compound & symmetry & case & theory & remark & result \\
\hline
MnFeCo2Ni4 & P4mm & Au substituting for Ni (next to 4 Co, 4 Fe and 4 Ni), 1 in 16 & r2SCAN+rVV10 & - & density of states within about 0.4 eV of the Fermi level 0.700 states/eV per atom; spin polarisation near the Fermi level -54.13 %; net spin moment of the cell 50.05 μB; largest spin moment on one atom 3.575 μB \\
Ca$_{6}$InGaO$_{2}$ & Fm$\bar{3}$m, #225 & - & HSE12s & - & density of states within about 0.4 eV of the Fermi level 0.462 states/eV per atom; highest zone-centre vibration of the computed cell 335.0 cm⁻¹ \\
cadmium aluminum selenide (CdAl$_{2}$Se$_{4}$) & Cccm, #66 & - & BLYP & - & density of states within about 0.4 eV of the Fermi level 0.220 states/eV per atom \\
YRuAl$_{11}$ & P$\bar{1}$, #2 & neutral V$_{Al}$ (next to 12 Al, 1 Ru and 1 Y), 26-atom cell & DFT-HSE06 & - & density of states within about 0.4 eV of the Fermi level 0.327 states/eV per atom \\
Sr$_{2}$Rh$_{3}$Pt & R$\bar{3}$m, #166 & neutral V$_{Rh}$, 24-atom cell & DFT-HSE06 & - & density of states within about 0.4 eV of the Fermi level 0.470 states/eV per atom \\
Ba2Zn3In4Sn & P-4m2 & - & r2SCAN+SOC & - & density of states within about 0.4 eV of the Fermi level 0.350 states/eV per atom \\
Ir$_{3}$Rh$_{5}$ & Pmm2, #25 & neutral V$_{Rh}$ (site 2 of 4), 32-atom cell & DFT-r2SCAN & - & density of states within about 0.4 eV of the Fermi level 1.153 states/eV per atom \\
TiRh & Pmma, #51 & - & r2SCAN+SOC & - & density of states within about 0.4 eV of the Fermi level 0.920 states/eV per atom \\
Zr6InAl & Pm-3 & - & DFT-PBEsol & - & density of states within about 0.4 eV of the Fermi level 1.109 states/eV per atom \\
Hf$_{3}$Nb$_{5}$Ru$_{4}$ & I4/mmm, #139 & +1% uniaxial strain along [001] & DFT-PBEsol & - & density of states within about 0.4 eV of the Fermi level 0.817 states/eV per atom; energy relative to the unstrained cell 0.749 meV/atom; uniaxial stress, positive in tension 1.368 GPa \\
CrRh$_{2}$Sn & I4/mmm, #139 & neutral Rh$_{Sn}$, 32-atom cell & DFT-PBEsol & doubtful: the average over energy may be far from the value at the Fermi level itself, and can even change the other way & density of states within about 0.4 eV of the Fermi level 0.707 states/eV per atom \\
FeAu$_{9}$Cu$_{2}$ & P4/mmm, #123 & - & SOGGA & - & density of states within about 0.4 eV of the Fermi level 0.565 states/eV per atom; spin polarisation near the Fermi level -54.17 %; largest spin moment on one atom 3.087 μB \\
In7Sn5 & Pmm2 & - & DFT-r2SCAN & doubtful & density of states within about 0.4 eV of the Fermi level 0.427 states/eV per atom \\
Ba$_{2}$SrZrAl$_{2}$O$_{9}$ & P$\bar{3}$m1, #164 & - & DFT-r2SCAN & - & density of states within about 0.4 eV of the Fermi level 0.668 states/eV per atom; highest zone-centre vibration of the computed cell 731.3 cm⁻¹; energy of mixing from Sr3ZrAl2O9 and Ba3ZrAl2O9 in the P-3m1 structure 2.469 meV/atom \\
HfFeCoGa & F$\bar{4}$3m, #216 & Ir$_{Co}$, 1 in 8 & DFT-HSE06 & - & density of states within about 0.4 eV of the Fermi level 0.019 states/eV per atom \\
YAg$_{5}$Al$_{7}$ & C2, #5 & neutral V$_{Al}$ (next to 4 Ag and 6 Al), 26-atom cell & r2SCAN+rVV10+SOC & - & density of states within about 0.4 eV of the Fermi level 0.261 states/eV per atom \\